DFT results

| crystal | space group | case | method | remark | result |
|---|---|---|---|---|---|
| NaAlHfO4 | I-4 | on the lattice of NaAlVO4 | PBEsol | - | lowest optical phonon at the zone centre (negative if imaginary) 154.4 cm⁻¹ |
| CdMn<sub>2</sub>NAs | Cmcm, no. 63 | - | r2SCAN | doubtful: it relaxed to a cell whose proportions differ from the given one's by over 8% | lowest optical phonon at the zone centre (negative if imaginary) -179.9 cm⁻¹ |
| SnGe<sub>5</sub> | P3m1, no. 156 | - | PBEsol | - | lowest optical phonon at the zone centre (negative if imaginary) 43.97 cm⁻¹; mean lattice thermal conductivity at 300 K 22.31 W/(m K); lattice thermal conductivity across the c axis at 300 K 23.86 W/(m K); lattice thermal conductivity along the c axis at 300 K 19.19 W/(m K); mean lattice thermal conductivity at 300 K with a single isotope of each element 24.30 W/(m K) |
| Sc<sub>2</sub>In<sub>3</sub>AlN<sub>6</sub> | P3m1, no. 156 | - | PET-MAD-S 1.6 (machine-learned potential) | - | lowest optical phonon at the zone centre (negative if imaginary) 74.73 cm⁻¹ |
| Be<sub>3</sub>CdZn<sub>2</sub>S<sub>6</sub> | P3m1, no. 156 | - | PET-OMat-S (machine-learned potential) | - | lowest optical phonon at the zone centre (negative if imaginary) 37.84 cm⁻¹; mean lattice thermal conductivity at 300 K 8.255 W/(m K); lattice thermal conductivity across the c axis at 300 K 10.44 W/(m K); lattice thermal conductivity along the c axis at 300 K 3.877 W/(m K); mean lattice thermal conductivity at 300 K with a single isotope of each element 8.593 W/(m K) |
| LuNi<sub>4</sub>Au | F-43m, no. 216 | - | MACE-MPA-0 (machine-learned potential) | - | lowest optical phonon at the zone centre (negative if imaginary) 92.98 cm⁻¹ |
| ordered In<sub>0.8</sub>Al<sub>0.2</sub>N | I-4m2, no. 119 | - | MACE-MPA-0+D3(BJ) (machine-learned potential) | - | lowest optical phonon at the zone centre (negative if imaginary) 77.47 cm⁻¹ |
| Cs2Al2As2S | C2/m | at 6 GPa | PBEsol | - | lowest optical phonon at the zone centre (negative if imaginary) 57.69 cm⁻¹ |
| In<sub>2</sub>PdNi | P4/mmm, no. 123 | - | PET-OMat-S (machine-learned potential) | - | lowest optical phonon at the zone centre (negative if imaginary) 50.95 cm⁻¹ |
| Bi2SSeTe | P2_1/m, #11 | - | rVV10 | - | lowest optical phonon at the zone centre (negative if imaginary) 36.76 cm⁻¹ |
| AgYGaSn | Pmmm, no. 47 | - | MACE-MPA-0 (machine-learned potential) | - | lowest optical phonon at the zone centre (negative if imaginary) 67.14 cm⁻¹ |
| SrAg5 | P6/mmm | - | LDA | - | lowest optical phonon at the zone centre (negative if imaginary) 48.93 cm⁻¹ |
| BaSrAgZn | R3m, no. 160 | - | PBEsol | - | lowest optical phonon at the zone centre (negative if imaginary) 55.68 cm⁻¹; resistivity from phonons at 300 K (in the basal plane) 29.71 μΩ cm; resistivity from phonons at 300 K (along c) 38.82 μΩ cm; electron-phonon coupling constant λ 0.332; electrons' mean free path at 300 K 6.459 nm |
| V<sub>4</sub>GaGe | P4/mmm, no. 123 | +2% biaxial strain in (001), no Poisson relaxation | SevenNet-l3i5 (machine-learned potential) | - | lowest optical phonon at the zone centre (negative if imaginary) 102.5 cm⁻¹ |
| Ba<sub>2</sub>Rh | Fm-3m, no. 225 | - | PBEsol | - | lowest optical phonon at the zone centre (negative if imaginary) 77.53 cm⁻¹ |
| In<sub>2</sub>Ti<sub>2</sub>O<sub>7</sub> | C2/m, no. 12 | - | MACE-MPA-0 (machine-learned potential) | - | lowest optical phonon at the zone centre (negative if imaginary) 105.3 cm⁻¹ |